DFT results

formula, space group, method, ΔHf [eV atom⁻¹], measured
"Mn3O4 (manganese(II,III) oxide)", Cmmm, r2SCAN, -1.96, Mn3O4 (spinel): formation enthalpy = -1388 kJ/mol